DFT results

Crystal & Symmetry & System & Method & Remark & Result & observed \\
\hline
Pb4Th5(10-10) surface & P63/mcm & - & r2SCAN meta-GGA & on (10−10), with the saddle 0.15 eV below the gas & barrier to splitting gaseous NH3 in r2SCAN 0.00 eV & - \\
Ga2NbNi3 & P4/mmm & - & r2SCAN meta-GGA & - & colour CIELAB (L*) 72; colour CIELAB (a*) -2; colour CIELAB (b*) -3; colour CIELAB (C*) 4 & - \\
AuBaLaSeTe2 & Cmcm & CB electrons & HSE06 + spin-orbit coupling & - & highest power factor over relaxation time (300 K) 4.7 ×10¹⁰ W/(m K² s); highest power factor over relaxation time (600 K) 15 ×10¹⁰ W/(m K² s); highest power factor over relaxation time (900 K) 28 ×10¹⁰ W/(m K² s) & - \\
N8Sc3TaZr4 & R-3m & - & r2SCAN meta-GGA & - & states at Fermi level with spin-orbit coupling 0.28 per eV per atom; cohesive energy with spin-orbit coupling 6.97 eV/atom & - \\
B1 yttrium nitride & - & uniaxial strain ε = -1.5% along [001] & HSE06 hybrid DFT & - & theoretical band gap 0.99 eV & unstrained YN (Fm-3m): band gap = 1.5 eV \\
Br8Fe2Fr3 & Cm & - & r2SCAN+U+rVV10 & - & Curie Weiss temperature -29 K & - \\
AlCu5 & P2/m & in the unit cell of NiCu5 & r2SCAN meta-GGA & - & density of states within about 0.2 eV of the Fermi level 0.282 states/eV per atom & - \\
LaO7Ti3 & P21/m & - & r2SCAN+U & - & elastic constant (C46) -13.6 GPa & - \\
K4O5Te & P-1 & - & r2SCAN meta-GGA & - & energy of formation -1.59 eV/atom & - \\
Co4NiSi5 & P4/m & - & DFT (PBEsol) & - & net moment 0.06 μB/atom & - \\
AsHf2Zn & P21/m & - & r2SCAN meta-GGA & - & colour CIELAB (L*) 73; colour CIELAB (a*) 2; colour CIELAB (b*) 2; colour CIELAB (C*) 3 & - \\
Ag2CoS6V2 & C2/m & - & r2SCAN meta-GGA & - & gap slope with pressure 25.4 meV/GPa; theoretical gap slope with log volume -1.40 eV; log moment slope with log volume 0.32; hydrostatic bulk modulus 55.2 GPa & - \\
Na2Pt(BO3)2 & R-3 & - & r2SCAN meta-GGA & - & quadrupole coupling size (B) 2.74 MHz; highest NQR line (B) 1.37 MHz; field gradient Vzz (O) 11.5 ×10²¹ V/m²; field gradient's asymmetry (O) 0.72; quadrupole coupling size (O) 7.11 MHz; highest NQR line (O) 1.97 MHz & - \\
Ba2Sb2Sn & Cmc21 & - & r2SCAN+rVV10 & - & electrons per atom (filled shells, Ba 5p) 6.0; band centre from the valence band top (filled shells, Ba 5p) -13.97 eV; electrons per atom (filled shells, Sn 5s) 1.6; band centre from the valence band top (filled shells, Sn 5s) -7.27 eV; electrons per atom (filled shells, Sn 5p) 2.7; electrons per atom (filled shells, Sb 5s) 1.7 & - \\
GaAs & - & Se migration by the vacancy mechanism, zinc-blende, on As's site, paired with a vacancy of As, charge -2 & RPA+ on r2SCAN's orbitals & this method missed its lab check & migration barrier (in all three dimensions) 3.05 eV & - \\
AlCTa2 MAX phase(10-10) surface & - & outermost layer Ta2Al, subsurface Ta2Al & r2SCAN meta-GGA & - & work function 4.22 eV & - \\